Calculated properties

LiMgTa₂HO₄ (P-6c2) by r2SCAN meta-GGA => volume of the conventional unit cell 575.1 Å³, number of formula units Z 6, volume per atom 10.65 Å³
Sc₃As₂S (P-3m1) by PET-MAD-S 1.6 (machine-learned potential) => conventional cell volume 117.5 Å³, number of atoms in the cell 6
In₃B₂As₂Sb₃ (R3m) by DFT (PBE) => cell volume (hexagonal axes, Z = 3) 804.3 Å³, volume per atom 26.81 Å³
TaMo7PdAu3 (C2/m) by r2SCAN meta-GGA => unit cell volume 777.1 Å³, number of formula units Z 4
Rb₂NbBr₂Cl₄ (I4/mmm) by r2SCAN+rVV10 => unit cell volume (Z = 2) 524.2 Å³
C15 ErPt₂ by r2SCAN0 => unit cell volume 431.5 Å³, number of formula units Z 8
CuIn₅Se₄S₄ (P-42m) by r2SCAN+rVV10 => volume of the unit cell (Z = 1) 364.4 Å³
Li2NiO2 (P-3m1) by DFT (PBEsol) => cell volume 41.09 Å³, number of formula units Z 1